Simulation summary

[optB86b-vdW] Na2Li7As3 (P-3m1): unit cell volume (12 atoms) = 188.0 Å³, volume per atom = 15.67 Å³
[PBEsol] V₆RhPd (Pm3̄): unit cell volume = 106.0 Å³, number of atoms in the cell = 8, volume per atom = 13.25 Å³